Calculated properties

compound; space group; functional; remark; result
tetragonal Ruddlesden-Popper Sr3Hf2O7; -; r2SCAN0; -; "unit cell volume 348.7 Å³; number of formula units Z 2"
LaB2C2; P4/mbm, tetragonal; DFT (LDA); -; unit cell volume (Z = 2) 111.1 Å³
zirconium nitride (ZrN); P6_3/mmc, hexagonal; DFT-r2SCAN; -; "unit cell volume 48.22 Å³; number of atoms in the cell 4"
Nb3Se2; P-3m1, trigonal; rev-vdW-DF2; -; "unit cell volume (5 atoms) 101.4 Å³; volume per atom 20.28 Å³"
ScZrZn2; Cmcm, orthorhombic; PET-OMAD-S (machine-learned potential); -; "unit cell volume 285.3 Å³; number of atoms in the cell 16"
Hf5Ge3; P6_3/mcm, hexagonal; DFT-r2SCAN; -; "unit cell volume 302.4 Å³; number of formula units Z 2"
TiZr2O6; Immm, orthorhombic; DFT-PBE; -; "unit cell volume 190.6 Å³; number of atoms in the cell 18; volume per atom 10.59 Å³"
BeMnO2; I-42d; DFT-HSE06; not the ground state; "unit cell volume 153.7 Å³; number of formula units Z 4; volume per atom 9.607 Å³"
CaSnF6; C2/m, monoclinic; DFT-r2SCAN; -; "unit cell volume 299.0 Å³; number of atoms in the cell 16"
SrRhHgGa2; P4/mmm, tetragonal; DFT (LDA); -; "unit cell volume 113.2 Å³; number of formula units Z 1"
SrAu2AgAl2; P-3m1, trigonal; SevenNet-l3i5 (machine-learned potential); -; "unit cell volume 129.6 Å³; number of formula units Z 1; volume per atom 21.59 Å³"
B3S4F; P3_121, trigonal; DFT-r2SCAN; -; unit cell volume (Z = 3) 660.7 Å³
TiCu2Al2; I4/mmm, tetragonal; DFT-r2SCAN; -; "unit cell volume 140.4 Å³; number of atoms in the cell 10"
MoW7; P4/mmm, tetragonal; DFT-PBEsol; -; "unit cell volume 125.3 Å³; number of formula units Z 1"
CuSc7Zr8N16; Cm; DFT-r2SCAN; -; "unit cell volume 747.5 Å³; number of atoms in the cell 64"
ZrMoSe4; Pmmn, orthorhombic; BEEF-vdW; -; unit cell volume (Z = 2) 294.7 Å³